CoO2 (C2/m) was studied in Boltzmann equation in r2SCAN+U, where its mean phonon Γ/ω (r2SCAN+U, 300 K) equals 0.4 %.